Simulation summary

We ran DFT-PBEsol on Ga$_{2}$BN$_{2}$As (space group Imm2) and found that its unit-cell volume (Z = 2) is 145.2 Å³.